First-principles data

At the r2SCAN+rVV10 level, triclinic C<sub>13</sub>H<sub>24</sub>ClNO (#2) shows a H–O nearest-neighbor distance of 0.98 Å, a C–H nearest-neighbor distance of 1.08 Å, a nearest-neighbour C–C distance of 1.39 Å, a C–N nearest-neighbor distance of 1.51 Å and a H–Cl nearest-neighbor distance of 2.17 Å. At the r²SCAN level, trigonal Ti<sub>10</sub>Sb<sub>7</sub> (#162) shows a Ti–Sb nearest-neighbor distance of 2.67 Å and a nearest-neighbour Ti–Ti distance of 2.77 Å. According to r²SCAN, tetragonal SrCu<sub>2</sub>Al<sub>2</sub> (#139) has a Cu–Al nearest-neighbor distance of 2.51 Å and a Sr–Cu nearest-neighbor distance of 3.24 Å. According to r²SCAN, Zr4Bi2AsP (P-3m1) has a Zr–P nearest-neighbor distance of 2.62 Å, a Zr–As nearest-neighbor distance of 2.68 Å and a Zr–Bi nearest-neighbor distance of 3.02 Å. At the r²SCAN level, tetragonal BaAg<sub>6</sub>Sb<sub>2</sub> (#123) shows an Ag–Sb nearest-neighbor distance of 2.80 Å, a nearest-neighbour Ag–Ag distance of 2.85 Å and a Ba–Sb nearest-neighbor distance of 3.71 Å. At the r2SCAN+rVV10 level, monoclinic C<sub>7</sub>H<sub>5</sub>F<sub>2</sub>NO (#4) shows a H–N nearest-neighbor distance of 1.02 Å, a C–H nearest-neighbor distance of 1.08 Å, a C–O nearest-neighbor distance of 1.23 Å, a C–F nearest-neighbor distance of 1.35 Å and a nearest-neighbour C–C distance of 1.38 Å. According to r2SCAN+rVV10, monoclinic ScGa<sub>2</sub>Br<sub>5</sub> (#15) has a Sc–Br nearest-neighbor distance of 2.59 Å and a Ga–Br nearest-neighbor distance of 2.80 Å. At the r²SCAN level, Sc4In5Al2 (P2/m) shows a nearest-neighbour Al–Al distance of 2.61 Å, an In–Al nearest-neighbor distance of 2.84 Å, a Sc–Al nearest-neighbor distance of 2.94 Å and a nearest-neighbour In–In distance of 3.00 Å. At the r2SCAN+rVV10 level, Ba6Rh2PBr3 (C2/m) shows a Ba–Rh nearest-neighbor distance of 3.07 Å, a Ba–P nearest-neighbor distance of 3.14 Å and a Ba–Br nearest-neighbor distance of 3.44 Å. At the r²SCAN level, tetragonal Rh<sub>5</sub>IrZn<sub>4</sub> (#123) shows a Rh–Zn nearest-neighbor distance of 2.56 Å and a Rh–Ir nearest-neighbor distance of 2.69 Å. At the r2SCAN+U level, CaPaMo2O8 (I-4) shows a Mo–O nearest-neighbor distance of 1.86 Å, a Pa–O nearest-neighbor distance of 2.21 Å and a Ca–O nearest-neighbor distance of 2.34 Å. At the r²SCAN level, tetragonal Ba<sub>2</sub>Zr<sub>2</sub>O<sub>5</sub> (#123) shows a Zr–O nearest-neighbor distance of 2.10 Å and a Ba–O nearest-neighbor distance of 2.93 Å. According to r2SCAN+U, rhombohedral CaCrTi(PO<sub>4</sub>)<sub>3</sub> (#161) has a P–O nearest-neighbor distance of 1.51 Å, a Ti–O nearest-neighbor distance of 1.88 Å, a Cr–O nearest-neighbor distance of 1.93 Å and a Ca–O nearest-neighbor distance of 2.36 Å. At the r²SCAN level, rhombohedral Sr<sub>4</sub>Pd<sub>2</sub>Pt (#166) shows a Sr–Pt nearest-neighbor distance of 3.16 Å and a Sr–Pd nearest-neighbor distance of 3.17 Å. According to r²SCAN, Hf3Zr6N (Cmc21) has a Hf–N nearest-neighbor distance of 2.21 Å, a Zr–N nearest-neighbor distance of 2.25 Å, a Hf–Zr nearest-neighbor distance of 3.14 Å and a nearest-neighbour Zr–Zr distance of 3.15 Å. At the r2SCAN+rVV10 level, C7H9NO6S (P-1) shows a H–O nearest-neighbor distance of 1.01 Å, a H–N nearest-neighbor distance of 1.03 Å, a C–H nearest-neighbor distance of 1.08 Å, a C–O nearest-neighbor distance of 1.23 Å, a nearest-neighbour C–C distance of 1.38 Å and an O–S nearest-neighbor distance of 1.45 Å. At the r²SCAN level, CaLa2Zn6 (P6/mmm) shows a nearest-neighbour Zn–Zn distance of 2.58 Å, a Ca–Zn nearest-neighbor distance of 3.19 Å and a La–Zn nearest-neighbor distance of 3.24 Å. At the r2SCAN+rVV10 level, triclinic C<sub>14</sub>H<sub>18</sub>F<sub>2</sub>N<sub>6</sub>O<sub>6</sub> (#2) shows a C–F nearest-neighbor distance of 1.35 Å. At the r²SCAN level, CaRu2AsP (I4mm) shows a Ru–P nearest-neighbor distance of 2.31 Å, a Ru–As nearest-neighbor distance of 2.43 Å and a Ca–As nearest-neighbor distance of 3.19 Å. At the r²SCAN level, orthorhombic TlPaNpO<sub>6</sub> (#74) shows a Np–O nearest-neighbor distance of 2.05 Å, a Pa–O nearest-neighbor distance of 2.17 Å and a Tl–O nearest-neighbor distance of 2.59 Å. At the r2SCAN+rVV10 level, Cs3LaBi2Te6 (C2/m) shows a Bi–Te nearest-neighbor distance of 3.17 Å, a La–Te nearest-neighbor distance of 3.24 Å and a Cs–Te nearest-neighbor distance of 3.76 Å. At the r²SCAN level, monoclinic SrCuSn<sub>4</sub> (#11) shows a Cu–Sn nearest-neighbor distance of 2.68 Å, a nearest-neighbour Sn–Sn distance of 3.10 Å and a Sr–Sn nearest-neighbor distance of 3.43 Å. At the r²SCAN level, CoZnSn (Pnma) shows a Co–Zn nearest-neighbor distance of 2.48 Å and a Co–Sn nearest-neighbor distance of 2.52 Å. At the r²SCAN level, orthorhombic MoRu (#65) shows a nearest-neighbour Mo–Mo distance of 2.50 Å and a Mo–Ru nearest-neighbor distance of 2.70 Å.